Computed values

r²SCAN predicts that Zr4GaC2As (P-6m2) (remark: metallic, and in good metals electrons carry most of the heat) has a bulk modulus divided by modulus of rigidity of 1.59, a speed of longitudinal sound waves of 6.42 km s⁻¹, a transverse speed of sound of 3.75 km s⁻¹, an average sound velocity of 4.16 km s⁻¹, a Debye temperature of 485 K and a theoretical minimum κL of 1.2 W/m-K.
r²SCAN predicts that Mg6GaSn2 (Immm) (remark: metallic, and in good metals electrons carry most of the heat) has a bulk modulus divided by modulus of rigidity of 1.51, a speed of longitudinal sound waves of 5.03 km s⁻¹, a transverse speed of sound of 2.99 km s⁻¹, an average sound velocity of 3.31 km s⁻¹, a Debye temperature of 338 K and a theoretical minimum κL of 0.72 W/m-K.
r²SCAN gives NiNb3S6 (P6322) (remark: metallic, and in good metals electrons carry most of the heat) a bulk modulus divided by modulus of rigidity of 1.40, a speed of longitudinal sound waves of 5.85 km s⁻¹, a transverse speed of sound of 3.53 km s⁻¹, an average sound velocity of 3.91 km s⁻¹, a Debye temperature of 449 K and a theoretical minimum κL of 1.1 W/m-K.
r2SCAN+rVV10 gives La5Sb4S (Immm) (remark: metallic, and in good metals electrons carry most of the heat) a bulk modulus divided by modulus of rigidity of 1.74, a speed of longitudinal sound waves of 4.20 km s⁻¹, a transverse speed of sound of 2.40 km s⁻¹, an average sound velocity of 2.66 km s⁻¹, a Debye temperature of 247 K and a theoretical minimum κL of 0.49 W/m-K.
r²SCAN gives BaPd2Ag3 (P6/mmm) (remark: metallic, and in good metals electrons carry most of the heat) a bulk modulus divided by modulus of rigidity of 2.49, a speed of longitudinal sound waves of 3.78 km s⁻¹, a transverse speed of sound of 1.93 km s⁻¹, an average sound velocity of 2.17 km s⁻¹, a Debye temperature of 234 K and a theoretical minimum κL of 0.56 W/m-K.
r²SCAN predicts that Cu3Au-type Pd3Pb (remark: metallic, and in good metals electrons carry most of the heat) has a bulk modulus divided by modulus of rigidity of 2.93, a speed of longitudinal sound waves of 4.05 km s⁻¹, a transverse speed of sound of 1.96 km s⁻¹, an average sound velocity of 2.20 km s⁻¹, a Debye temperature of 256 K and a theoretical minimum κL of 0.67 W/m-K.
r2SCAN+rVV10 gives K2P3 (Fddd) a bulk modulus divided by modulus of rigidity of 1.89, a speed of longitudinal sound waves of 4.20 km s⁻¹, a transverse speed of sound of 2.34 km s⁻¹, an average sound velocity of 2.60 km s⁻¹, a Debye temperature of 255 K and a theoretical minimum κL of 0.53 W/m-K.
r²SCAN gives MgAgAu (Imm2) (remark: metallic, and in good metals electrons carry most of the heat) a bulk modulus divided by modulus of rigidity of 4.42, a speed of longitudinal sound waves of 3.42 km s⁻¹, a transverse speed of sound of 1.43 km s⁻¹, an average sound velocity of 1.61 km s⁻¹, a Debye temperature of 185 K and a theoretical minimum κL of 0.52 W/m-K.
r²SCAN predicts that LuBe13 (Fm-3c) (remark: metallic, and in good metals electrons carry most of the heat) has a bulk modulus divided by modulus of rigidity of 0.87, a speed of longitudinal sound waves of 8.80 km s⁻¹, a transverse speed of sound of 5.93 km s⁻¹, an average sound velocity of 6.48 km s⁻¹, a Debye temperature of 920 K and a theoretical minimum κL of 2.6 W/m-K.
r²SCAN predicts that Mo2Ir5Pt (Amm2) (remark: metallic, and in good metals electrons carry most of the heat) has a bulk modulus divided by modulus of rigidity of 2.04, a speed of longitudinal sound waves of 5.49 km s⁻¹, a transverse speed of sound of 2.99 km s⁻¹, an average sound velocity of 3.34 km s⁻¹, a Debye temperature of 407 K and a theoretical minimum κL of 1.1 W/m-K.
r²SCAN predicts that Ba3Mo2O6N2 (R-3m) has a bulk modulus divided by modulus of rigidity of 2.40, a speed of longitudinal sound waves of 4.64 km s⁻¹, a transverse speed of sound of 2.40 km s⁻¹, an average sound velocity of 2.69 km s⁻¹, a Debye temperature of 311 K and a theoretical minimum κL of 0.79 W/m-K.
r2SCAN+rVV10 gives Ag2HgGeTe2S2 (C2) a bulk modulus divided by modulus of rigidity of 3.05, a speed of longitudinal sound waves of 3.07 km s⁻¹, a transverse speed of sound of 1.46 km s⁻¹, an average sound velocity of 1.65 km s⁻¹, a Debye temperature of 165 K and a theoretical minimum κL of 0.38 W/m-K.
r²SCAN predicts that Mg3NbFe8 (R3m) (remark: metallic, and in good metals electrons carry most of the heat) has a bulk modulus divided by modulus of rigidity of 1.66, a speed of longitudinal sound waves of 5.78 km s⁻¹, a transverse speed of sound of 3.34 km s⁻¹, an average sound velocity of 3.71 km s⁻¹, a Debye temperature of 458 K and a theoretical minimum κL of 1.2 W/m-K.
r²SCAN predicts that LaMgPt2Ge2 (P-3m1) (remark: metallic, and in good metals electrons carry most of the heat) has a bulk modulus divided by modulus of rigidity of 2.65, a speed of longitudinal sound waves of 4.19 km s⁻¹, a transverse speed of sound of 2.10 km s⁻¹, an average sound velocity of 2.36 km s⁻¹, a Debye temperature of 261 K and a theoretical minimum κL of 0.64 W/m-K.
r²SCAN predicts that LiBaYS3 (Cmcm) has a bulk modulus divided by modulus of rigidity of 1.80, a speed of longitudinal sound waves of 4.88 km s⁻¹, a transverse speed of sound of 2.76 km s⁻¹, an average sound velocity of 3.07 km s⁻¹, a Debye temperature of 318 K and a theoretical minimum κL of 0.70 W/m-K.
r2SCAN+rVV10 predicts that köttigite (Zn3(AsO4)2·8H2O) has a bulk modulus divided by modulus of rigidity of 1.75, a speed of longitudinal sound waves of 5.13 km s⁻¹, a transverse speed of sound of 2.92 km s⁻¹, an average sound velocity of 3.24 km s⁻¹, a Debye temperature of 479 K and a theoretical minimum κL of 1.5 W/m-K.
r²SCAN predicts that Ti3Nb3Ge2 (R32) (remark: metallic, and in good metals electrons carry most of the heat) has a bulk modulus divided by modulus of rigidity of 2.67, a speed of longitudinal sound waves of 5.72 km s⁻¹, a transverse speed of sound of 2.86 km s⁻¹, an average sound velocity of 3.21 km s⁻¹, a Debye temperature of 375 K and a theoretical minimum κL of 0.98 W/m-K.
r²SCAN predicts that YbFeB4 (Pbam) (remark: metallic, and in good metals electrons carry most of the heat) has a bulk modulus divided by modulus of rigidity of 1.00, a speed of longitudinal sound waves of 7.43 km s⁻¹, a transverse speed of sound of 4.86 km s⁻¹, an average sound velocity of 5.33 km s⁻¹, a Debye temperature of 758 K and a theoretical minimum κL of 2.2 W/m-K.
r²SCAN gives Zr4MoIn3 (P4/mmm) (remark: metallic, and in good metals electrons carry most of the heat) a bulk modulus divided by modulus of rigidity of 3.06, a speed of longitudinal sound waves of 4.41 km s⁻¹, a transverse speed of sound of 2.10 km s⁻¹, an average sound velocity of 2.37 km s⁻¹, a Debye temperature of 254 K and a theoretical minimum κL of 0.62 W/m-K.
r²SCAN gives Sr4InGe3 (Pmm2) (remark: metallic, and in good metals electrons carry most of the heat) a bulk modulus divided by modulus of rigidity of 1.34, a speed of longitudinal sound waves of 4.10 km s⁻¹, a transverse speed of sound of 2.51 km s⁻¹, an average sound velocity of 2.77 km s⁻¹, a Debye temperature of 263 K and a theoretical minimum κL of 0.52 W/m-K.
r²SCAN gives Ca5Rh2Sn (I4/mcm) (remark: metallic, and in good metals electrons carry most of the heat) a bulk modulus divided by modulus of rigidity of 1.91, a speed of longitudinal sound waves of 4.16 km s⁻¹, a transverse speed of sound of 2.31 km s⁻¹, an average sound velocity of 2.57 km s⁻¹, a Debye temperature of 255 K and a theoretical minimum κL of 0.54 W/m-K.
r²SCAN gives ScAlB3 (Cmcm) (remark: metallic, and in good metals electrons carry most of the heat) a bulk modulus divided by modulus of rigidity of 1.01, a speed of longitudinal sound waves of 11.2 km s⁻¹, a transverse speed of sound of 7.30 km s⁻¹, an average sound velocity of 8.00 km s⁻¹, a Debye temperature of 1109 K and a theoretical minimum κL of 3.1 W/m-K.
r²SCAN predicts that Ba3Ir2Sn4 (C2/m) (remark: metallic, and in good metals electrons carry most of the heat) has a bulk modulus divided by modulus of rigidity of 2.23, a speed of longitudinal sound waves of 3.02 km s⁻¹, a transverse speed of sound of 1.60 km s⁻¹, an average sound velocity of 1.79 km s⁻¹, a Debye temperature of 171 K and a theoretical minimum κL of 0.36 W/m-K.
r2SCAN+rVV10 gives Na2ReBr6 (R-3) a bulk modulus divided by modulus of rigidity of 1.73, a speed of longitudinal sound waves of 2.40 km s⁻¹, a transverse speed of sound of 1.37 km s⁻¹, an average sound velocity of 1.53 km s⁻¹, a Debye temperature of 149 K and a theoretical minimum κL of 0.31 W/m-K.
r²SCAN predicts that BaGeF (R-3m) has a bulk modulus divided by modulus of rigidity of 1.80, a speed of longitudinal sound waves of 4.16 km s⁻¹, a transverse speed of sound of 2.35 km s⁻¹, an average sound velocity of 2.61 km s⁻¹, a Debye temperature of 270 K and a theoretical minimum κL of 0.59 W/m-K.
r²SCAN gives La5CO4 (Immm) (remark: metallic, and in good metals electrons carry most of the heat) a bulk modulus divided by modulus of rigidity of 1.90, a speed of longitudinal sound waves of 5.39 km s⁻¹, a transverse speed of sound of 3.00 km s⁻¹, an average sound velocity of 3.34 km s⁻¹, a Debye temperature of 380 K and a theoretical minimum κL of 0.93 W/m-K.
r2SCAN+rVV10 gives Ca3Se2S (Immm) a bulk modulus divided by modulus of rigidity of 1.44, a speed of longitudinal sound waves of 5.61 km s⁻¹, a transverse speed of sound of 3.37 km s⁻¹, an average sound velocity of 3.73 km s⁻¹, a Debye temperature of 381 K and a theoretical minimum κL of 0.81 W/m-K.
r²SCAN gives CsIn3 (I-4m2) a bulk modulus divided by modulus of rigidity of 1.59, a speed of longitudinal sound waves of 2.90 km s⁻¹, a transverse speed of sound of 1.70 km s⁻¹, an average sound velocity of 1.88 km s⁻¹, a Debye temperature of 170 K and a theoretical minimum κL of 0.32 W/m-K.
r2SCAN+rVV10 gives Zr2AsSe2 (R-3m) (remark: metallic, and in good metals electrons carry most of the heat) a bulk modulus divided by modulus of rigidity of 1.64, a speed of longitudinal sound waves of 3.85 km s⁻¹, a transverse speed of sound of 2.23 km s⁻¹, an average sound velocity of 2.48 km s⁻¹, a Debye temperature of 258 K and a theoretical minimum κL of 0.57 W/m-K.
r²SCAN predicts that Sr2CaYS4 (P2/m) (remark: metallic, and in good metals electrons carry most of the heat) has a bulk modulus divided by modulus of rigidity of 1.50, a speed of longitudinal sound waves of 5.79 km s⁻¹, a transverse speed of sound of 3.44 km s⁻¹, an average sound velocity of 3.81 km s⁻¹, a Debye temperature of 391 K and a theoretical minimum κL of 0.84 W/m-K.
r2SCAN+rVV10 predicts that lithium hydroxide (LiOH) (P4/nmm) has a bulk modulus divided by modulus of rigidity of 2.09, a speed of longitudinal sound waves of 5.18 km s⁻¹, a transverse speed of sound of 2.80 km s⁻¹, an average sound velocity of 3.13 km s⁻¹, a Debye temperature of 456 K and a theoretical minimum κL of 1.4 W/m-K.
r²SCAN gives Sr4CuGa3 (Pmm2) (remark: metallic, and in good metals electrons carry most of the heat) a bulk modulus divided by modulus of rigidity of 2.12, a speed of longitudinal sound waves of 3.43 km s⁻¹, a transverse speed of sound of 1.85 km s⁻¹, an average sound velocity of 2.06 km s⁻¹, a Debye temperature of 197 K and a theoretical minimum κL of 0.41 W/m-K.